Formula & Symmetry & Method & Result \\
\hline
C₂H₂₀CuLi₂N₆O₂₂P₆ & P-1 & r2SCAN+U+rVV10 & electrons per atom (filled shells, O 2p) 5.0; band centre from the valence band top (filled shells, O 2p) -3.66 eV; electrons per atom (filled shells, N 2p) 4.2; band centre from the valence band top (filled shells, N 2p) -4.83 eV; electrons per atom (filled shells, H 1s) 0.4; band centre from the valence band top (filled shells, H 1s) -7.10 eV \\
BaIn₇Sn₅ & Imm2 & r2SCAN & electrons per atom (filled shells, Ba 5p) 6.0; band centre from the Fermi level (filled shells, Ba 5p) -14.47 eV; electrons per atom (filled shells, In 5s) 1.4; band centre from the Fermi level (filled shells, In 5s) -4.60 eV; electrons per atom (filled shells, In 5p) 1.8; band centre from the Fermi level (filled shells, In 5p) -3.54 eV \\
La₃Ni₈Ga & R3m & r2SCAN & electrons per atom (filled shells, La 5d) 2.6; band centre from the Fermi level (filled shells, La 5d) -2.93 eV; electrons per atom (filled shells, La 4f) 0.3; band centre from the Fermi level (filled shells, La 4f) -1.91 eV; electrons per atom (filled shells, Ni 3d) 8.8; band centre from the Fermi level (filled shells, Ni 3d) -1.88 eV \\
AuZnIn₂ & Amm2 & r2SCAN & electrons per atom (filled shells, Au 5d) 9.6; band centre from the Fermi level (filled shells, Au 5d) -5.22 eV; electrons per atom (filled shells, Zn 3d) 10; band centre from the Fermi level (filled shells, Zn 3d) -7.85 eV; electrons per atom (filled shells, In 5s) 1.4; band centre from the Fermi level (filled shells, In 5s) -5.13 eV \\
Ba₅Al₅Bi & P-6m2 & r2SCAN & electrons per atom (filled shells, Ba 5p) 6.0; band centre from the Fermi level (filled shells, Ba 5p) -14.49 eV; electrons per atom (filled shells, Al 3p) 2.7; electrons per atom (filled shells, Bi 6s) 1.8; band centre from the Fermi level (filled shells, Bi 6s) -10.57 eV; electrons per atom (filled shells, Bi 6p) 4.8 \\
C₁₃H₉MnNO₅ & Imma & r2SCAN+rVV10 & electrons per atom (filled shells, C 2p) 2.5; band centre from the valence band top (filled shells, C 2p) -6.27 eV; electrons per atom (filled shells, O 2p) 4.7; band centre from the valence band top (filled shells, O 2p) -4.78 eV \\
PbTiWO6 & P-31c & r2SCAN & electrons per atom (filled shells, Pb 6s) 1.9; band centre from the valence band top (filled shells, Pb 6s) -5.82 eV; electrons per atom (filled shells, Pb 6p) 0.7; band centre from the valence band top (filled shells, Pb 6p) -4.22 eV; electrons per atom (filled shells, Ti 3d) 1.9; band centre from the valence band top (filled shells, Ti 3d) -4.32 eV \\
Mg₄Pd₃Cu & R-3m & r2SCAN & electrons per atom (filled shells, Pd 4d) 9.7; band centre from the Fermi level (filled shells, Pd 4d) -3.20 eV; electrons per atom (filled shells, Cu 3d) 9.9; band centre from the Fermi level (filled shells, Cu 3d) -3.04 eV \\
Ba2La2NiW2O12 & R-3m & r2SCAN+U & electrons per atom (filled shells, Ni 3d) 8.2; band centre from the valence band top (filled shells, Ni 3d) -2.35 eV; electrons per atom (filled shells, W 5d) 3.0; band centre from the valence band top (filled shells, W 5d) -4.69 eV; electrons per atom (filled shells, O 2p) 5.0; band centre from the valence band top (filled shells, O 2p) -2.70 eV \\
ScPt₃Ge₂ & C2/m & r2SCAN & electrons per atom (filled shells, Sc 3d) 1.8; band centre from the Fermi level (filled shells, Sc 3d) -2.46 eV; electrons per atom (filled shells, Pt 5d) 9.0; band centre from the Fermi level (filled shells, Pt 5d) -3.97 eV; electrons per atom (filled shells, Ge 4s) 1.4; band centre from the Fermi level (filled shells, Ge 4s) -9.77 eV \\
Pd₈AuBi₂ & C2/m & r2SCAN & electrons per atom (filled shells, Bi 6p) 3.0; band centre from the Fermi level (filled shells, Bi 6p) -4.14 eV \\
hexagonal WO₃ & P6/mmm & r2SCAN & electrons per atom (filled shells, W 5d) 3.0; band centre from the valence band top (filled shells, W 5d) -4.59 eV; electrons per atom (filled shells, O 2p) 4.8; band centre from the valence band top (filled shells, O 2p) -2.85 eV \\
C15H11CrNO3 & P-1 & r2SCAN+rVV10 & electrons per atom (filled shells, N 2p) 3.6; band centre from the valence band top (filled shells, N 2p) -3.94 eV; electrons per atom (filled shells, H 1s) 0.7; band centre from the valence band top (filled shells, H 1s) -6.39 eV; electrons per atom (filled shells, Cr 3d) 5.3; band centre from the valence band top (filled shells, Cr 3d) -1.34 eV \\
Ba₃Pt₄In₇ & C2/m & r2SCAN & electrons per atom (filled shells, In 5p) 2.1; band centre from the Fermi level (filled shells, In 5p) -2.88 eV \\
SnF₂ & Cc & r2SCAN+rVV10 & electrons per atom (filled shells, Sn 5s) 1.7; band centre from the valence band top (filled shells, Sn 5s) -3.58 eV; electrons per atom (filled shells, Sn 5p) 0.9; band centre from the valence band top (filled shells, Sn 5p) -3.87 eV; electrons per atom (filled shells, F 2p) 5.6; band centre from the valence band top (filled shells, F 2p) -4.50 eV \\
Rh₆GaAl₅ & Cmmm & r2SCAN & electrons per atom (filled shells, Al 3p) 2.0; band centre from the Fermi level (filled shells, Al 3p) -4.92 eV \\
YAg₂IO₆ & R-3 & r2SCAN & electrons per atom (filled shells, Ag 4d) 9.9; band centre from the valence band top (filled shells, Ag 4d) -1.32 eV; electrons per atom (filled shells, Y 4d) 1.2; band centre from the valence band top (filled shells, Y 4d) -3.93 eV; electrons per atom (filled shells, I 5p) 1.4; band centre from the valence band top (filled shells, I 5p) -6.92 eV \\
Rb₄Ru₂OCl₁₀ & I4/mmm & r2SCAN+rVV10 & electrons per atom (filled shells, Rb 4p) 6.0; band centre from the valence band top (filled shells, Rb 4p) -9.22 eV; electrons per atom (filled shells, Ru 4d) 6.3; band centre from the valence band top (filled shells, Ru 4d) -2.69 eV; electrons per atom (filled shells, O 2p) 4.5; band centre from the valence band top (filled shells, O 2p) -6.05 eV \\
K3TiOF5 & Cm & r2SCAN & electrons per atom (filled shells, K 3p) 6.0; band centre from the valence band top (filled shells, K 3p) -10.57 eV; electrons per atom (filled shells, Ti 3d) 1.9; band centre from the valence band top (filled shells, Ti 3d) -2.35 eV; electrons per atom (filled shells, O 2p) 4.9; band centre from the valence band top (filled shells, O 2p) -0.22 eV \\
Mn₃Ni₁₂Ag & P4/mmm & r2SCAN & electrons per atom (filled shells, Mn 3d) 5.7; band centre from the Fermi level (filled shells, Mn 3d) -2.53 eV; electrons per atom (filled shells, Ni 3d) 8.8; band centre from the Fermi level (filled shells, Ni 3d) -2.03 eV; electrons per atom (filled shells, Ag 4d) 9.8; band centre from the Fermi level (filled shells, Ag 4d) -5.50 eV \\
RaCuAmS3 & Cmcm & r2SCAN & electrons per atom (filled shells, Cu 3d) 9.7; band centre from the Fermi level (filled shells, Cu 3d) -2.22 eV; electrons per atom (filled shells, Am 6d) 2.1; electrons per atom (filled shells, Am 5f) 6.4; band centre from the Fermi level (filled shells, Am 5f) -0.81 eV; electrons per atom (filled shells, S 3p) 4.9 \\
Ag₂Zn₃Ga₃ & C2/m & r2SCAN & electrons per atom (filled shells, Ga 4p) 2.7; band centre from the Fermi level (filled shells, Ga 4p) -3.97 eV \\
HfMo₂Be₉ & R-3m & r2SCAN & electrons per atom (filled shells, Hf 5d) 2.9; band centre from the Fermi level (filled shells, Hf 5d) -2.52 eV; electrons per atom (filled shells, Mo 4d) 5.0; band centre from the Fermi level (filled shells, Mo 4d) -2.41 eV \\
NaCo₂F₅ & Cmcm & r2SCAN+U & electrons per atom (filled shells, Co 3d) 7.1; band centre from the valence band top (filled shells, Co 3d) -2.07 eV; electrons per atom (filled shells, F 2p) 5.8; band centre from the valence band top (filled shells, F 2p) -3.82 eV \\